Calculated properties

Task: estimate the optB88-vdW result for the Ti-Pd compound Ti8Pd (space group I4/mmm).
Answer: DOS within ~0.2 eV of EF 1.724 states/eV per atom

Q: What does DFT (PBEsol) give for NbMoW5 (space group Cm) (+3% biaxial strain in the (001) plane) (remark: doubtful: it relaxed to a cell whose proportions differ from the given one's by over 8%)?
A: The DOS within ~0.2 eV of EF is 0.425 states/eV per atom, the strain energy is 41.22 meV atom⁻¹ and the half-trace of the in-plane stress tensor (compression negative) is 13.86 GPa.